Simulation summary

1. ordered Zr₀.₈Ti₀.₂C in R3̄m, neutral interstitial N atom (Nᵢ), cell size N_atoms = 30: HSE average DOS within approximately ±0.4 eV of the Fermi level 0.123 states/eV per atom
2. BaScRhO₆ in P3̄1c, -3% biaxial strain parallel to (0001), zero out-of-plane strain: GGA-PBEsol average DOS within approximately ±0.4 eV of the Fermi level 0.616 states/eV per atom, near-E_F spin polarization 22.68 %, largest single-site spin moment (m_max) 0.704 μ_B, energy relative to the unstrained structure 21.55 meV atom⁻¹, mean in-plane stress σ_∥ (positive = tensile) -7.711 GPa
3. SrCu2O3 in Pmmn, +1.6% biaxial strain in the (010) plane, other dimensions held: GGA-PBEsol average DOS within approximately ±0.4 eV of the Fermi level 0.308 states/eV per atom, energy relative to the unstrained structure 3.956 meV atom⁻¹, mean in-plane stress σ_∥ (positive = tensile) 3.238 GPa
4. Ta₅CN₄ in P6̄m2: GGA-PBEsol average DOS within approximately ±0.4 eV of the Fermi level 0.312 states/eV per atom
5. 1T-vanadium diselenide: rVV10 average DOS within approximately ±0.4 eV of the Fermi level 0.701 states/eV per atom, near-E_F spin polarization 28.34 %, largest single-site spin moment (m_max) 0.841 μ_B
6. Rh2CuSi in P4/mmm: r²SCAN average DOS within approximately ±0.4 eV of the Fermi level 0.441 states/eV per atom
7. HfSnSe₂Te₂ in P3m1: r2SCAN+D3(BJ) average DOS within approximately ±0.4 eV of the Fermi level 0.191 states/eV per atom
8. Sc₉Al₃O₂ in P3̄m1: GGA-PBEsol (remark: doubtful: the average over energy may be far from the value at the Fermi level itself, and can even change the other way) average DOS within approximately ±0.4 eV of the Fermi level 0.845 states/eV per atom